Computed values

Formula	Space group	Functional	Remark	Net magnetic moment [μB/formula unit]
Cu2InAlSeS3	P1	r²SCAN	-	0.00
BiTaO4	C2/c	r²SCAN	-	0.00
Tl3GaF6	Fm-3m	r²SCAN	-	0.00
Fe21O23	P1	r2SCAN+U	-	0.00
SnTe2	P-3m1	optB88-vdW	-	0.00
Sc3IrO	Cmcm	r²SCAN	-	0.00
CeScSi	I4/mmm	r2SCAN+SOC	-	1.88
Na2IrN	Cmcm	r²SCAN	-	0.00
Hf2Si2AsTe	Pmna	r²SCAN	-	0.00
Cu3CrS3	R-3	r2SCAN+rVV10	-	3.00
NbVSn2S6Se2	Cm	HSE	another spin order may be lower	2.00
KTa30W4Sb4	P4/mmm	r2SCAN+rVV10	-	0.00
Ba2Ti2SiO8	Pna21	r²SCAN	-	0.00
LiIrSi	P4/nmm	GGA-PBE	-	0.00
Ba2VWO6	Fm-3m	HSE	-	0.00
CaMgFe4P4	P4/mmm	r2SCAN+rVV10	-	0.00
Ba3Ca2O5	P-3m1	r²SCAN	-	0.00
rock-salt MnO	Fm-3m	revPBE	in its own antiferromagnetic order	0.00
Ca5(BO3)3F	Cm	r²SCAN	-	0.00
CoNi2Pd	P4/mmm	DFT-LDA	-	3.18
MnFe5	P-3m1	GGA-PBEsol	another spin order may be lower	11.38
ScRu2Al	P4/mmm	r²SCAN	-	0.00
MgCoSnS3	Pnma	r²SCAN	-	0.00
CoNiGa2	P4/mmm	GGA-PBEsol	-	0.57
Ra2HgSn	Pmma	r²SCAN	-	0.00
Ba(NO2)Cl	Pmmn	r2SCAN+rVV10	-	0.00
Ni2Ti2O7	C2/m	r²SCAN	-	0.00
HfTiAu6	C2/m	r²SCAN	-	0.00
Ba3NbFe2S9	P-3m1	OFR2	another spin order may be lower	7.86
YAsO3	P41212	r2SCAN+rVV10	-	0.00
GaSCl	P3m1	r2SCAN+rVV10	-	0.00
BiMn16Si15O48	P1	r2SCAN+U	the magnetic order is undecided	1.00